{"compound": "Li₂Mn₃O₈Rb₃", "space_group": "#12", "method": "r2SCAN+U", "unit-cell volume (Z = 2) [Å³]": 541.8}
{"compound": "Ba3Ga4O9", "space_group": "P-1", "method": "DFT (r2SCAN)", "unit-cell volume (32 atoms) [Å³]": 536.0}
{"compound": "Ga3P2N", "space_group": "Cmc21", "method": "DFT (r2SCAN)", "volume of the unit cell [Å³]": 402.8, "number of formula units Z": 4, "volume per atom [Å³]": 16.78}
{"compound": "MoSe₂SnTe₂", "space_group": "#187", "method": "PBE+D3(BJ)", "cell volume V [Å³]": 144.0, "number of formula units Z": 1}
{"compound": "Ga2AlB3N2As4", "space_group": "Cm", "method": "DFT-PBEsol", "volume of the unit cell (24 atoms) [Å³]": 347.0, "volume per atom [Å³]": 14.46}
{"compound": "CoPa₂S₆", "space_group": "#14", "method": "DFT (r2SCAN)", "unit-cell volume (18 atoms) [Å³]": 352.6, "volume per atom [Å³]": 19.59}
{"compound": "C₂Se₂Ti₃Zr", "space_group": "#156", "method": "DFT (r2SCAN)", "conventional cell volume [Å³]": 113.8, "number of formula units Z": 1}
{"compound": "STeW", "space_group": "#39", "method": "r2SCAN+rVV10", "cell volume (Z = 4) [Å³]": 262.3, "volume per atom [Å³]": 21.86}
{"compound": "AgBa₂Sb₄Zn₃", "space_group": "#115", "method": "r2SCAN+rVV10", "unit cell volume (10 atoms) [Å³]": 262.1}
{"compound": "LiSi₈", "space_group": "#25", "method": "DFT (r2SCAN)", "cell volume (Z = 1) [Å³]": 165.6}
{"compound": "As₃La₂Pt₃Rb", "space_group": "#187", "method": "DFT (r2SCAN)", "cell volume V [Å³]": 220.9, "number of atoms in the cell": 9}
{"compound": "CsCl-type RuV", "method": "LAK", "cell volume [Å³]": 27.59, "number of atoms in the cell": 2}
{"compound": "MgZn4Se4Te", "space_group": "Imm2", "method": "DFT (r2SCAN)", "unit cell volume [Å³]": 492.2, "number of formula units Z": 2}
{"compound": "rocksalt zinc oxide", "space_group": "#225", "method": "vdW-DF-cx", "unit cell volume (8 atoms) [Å³]": 78.94}
{"compound": "Al₂GaInS₆", "space_group": "#146", "method": "DFT (LDA)", "unit cell volume (hexagonal axes) [Å³]": 541.1, "number of formula units Z": 3, "volume per atom [Å³]": 18.04}
{"compound": "KTeTl", "space_group": "#194", "method": "DFT (r2SCAN)", "cell volume V [Å³]": 210.8, "number of formula units Z": 2}